Computed values

Crystal & Space group & Theory & Remark & Formation energy [eV per atom] \\
\hline
AgMgO2 & Cmmm & revTPSS & doubtful: it includes the strain energy of another functional's geometry & -1.34 \\